Simulation summary

Within DFT-PBEsol, AlB2-type TiB2 (P6/mmm) is found to have a volume of the unit cell of 25.13 Å³ and a number of atoms in the cell of 3.
Within DFT-r2SCAN, Ba2SeTe (R-3m) is found to have a cell volume (hexagonal axes) of 482.6 Å³ and a number of atoms in the cell of 12.
SiSn (P-6m2) was studied in DFT-PBEsol, where its cell volume (4 atoms) equals 107.5 Å³.
Within r2SCAN+rVV10, Ag$_3$DyCs$_2$Te$_4$ (Pnma) is found to have a cell volume (Z = 4) of 1295 Å³.
B$_2$O$_3$-I was studied in DFT-r2SCAN, where its unit-cell volume equals 137.2 Å³, its number of formula units Z equals 3 and its volume per atom equals 9.150 Å³.
Within CHGNet 0.3.0 (machine-learned potential), CeFeSi (P4/nmm) is found to have a unit cell volume of 108.0 Å³, a number of atoms in the cell of 6 and a volume per atom of 18.01 Å³.
Within r2SCAN+rVV10, In$_2$S (P$\bar{3}$m1) is found to have a conventional cell volume of 74.28 Å³ and a number of formula units Z of 1.
ordered InP$_{0.8}$Sb$_{0.2}$ (I$\bar{4}$m2) was studied in GFN1-xTB (tight binding), where its volume of the conventional unit cell equals 558.9 Å³, its number of atoms in the cell equals 20 and its volume per atom equals 27.94 Å³.
Within r2SCAN+D4, Ga2SeS (P3m1) is found to have a unit cell volume of 184.7 Å³ and a number of formula units Z of 2.
Within PET-MAD-S 1.6 (machine-learned potential), NbCa$_2$N$_3$ (C2/c) is found to have a unit cell volume (48 atoms) of 749.4 Å³.
Cu$_3$Rh$_4$Ni$_2$ (C2/m) was studied in DFT-r2SCAN, where its volume of the unit cell equals 225.4 Å³, its number of formula units Z equals 2 and its volume per atom equals 12.52 Å³.
Zn$_2$Rb$_3$Cs$_3$O$_5$ (Cm) was studied in DFT-r2SCAN, where its cell volume (26 atoms) equals 620.1 Å³.
Within DFT-PBEsol, Os$_2$WMo$_3$Te$_8$ (P1) is found to have a unit cell volume of 345.6 Å³ and a number of atoms in the cell of 14.
Within DFT-PBEsol, TaSi$_2$ (I4/mmm) is found to have a volume of the conventional unit cell (6 atoms) of 86.40 Å³.
Ni$_3$Pt$_2$CoGeSi$_5$ (Pmm2) was studied in DFT-r2SCAN, where its cell volume (12 atoms) equals 152.5 Å³.
Zn$_4$Au$_5$Si (P4/mmm) was studied in PET-OMat-S (machine-learned potential), where its cell volume (Z = 1) equals 163.6 Å³.
Pt$_{42}$Ni$_5$Ca (P$\bar{6}$m2) was studied in DFT-r2SCAN, where its volume of the conventional unit cell (Z = 1) equals 723.4 Å³.
half-Heusler SnInLi was studied in DFT-r2SCAN, where its conventional cell volume equals 303.8 Å³ and its number of atoms in the cell equals 12.
CrPd2Cu6 (C2/m) was studied in DFT-PBEsol, where its cell volume (18 atoms) equals 222.5 Å³.
Within DFT (LDA), rock-salt ScN (Fm-3m) is found to have a cell volume of 87.12 Å³ and a number of atoms in the cell of 8.
Within PET-MAD-S 1.6 (machine-learned potential), YScSe2 (R3m) is found to have a volume of the unit cell (hexagonal axes) of 266.0 Å³ and a number of formula units Z of 3.
Bi$_4$As (I4/mmm) was studied in DFT-PBE, where its unit cell volume equals 295.7 Å³ and its number of atoms in the cell equals 10.
Within DFT-PBEsol, Na2Al2Po3Te (Fmm2) is found to have a cell volume (32 atoms) of 949.3 Å³.
Within DFT-PBE, Mn$_2$La$_3$Er$_2$ (C2/c) is found to have a unit cell volume of 784.0 Å³, a number of formula units Z of 4 and a volume per atom of 28.00 Å³.